Calculations on sodium copper fluoride (NaCu₃F₆) in Cmmm with r2SCAN+U yield a volume per atom of 12.3 A^3/atom.
With rev-vdW-DF2, we obtain for ordered CdS₀.₅Te₀.₅ in Amm2 a volume per atom of 26.0 A^3/atom.